nickel digermanide in C2/m, monoclinic by r²SCAN -> shortest distance from Ni to another atom 2.407 Å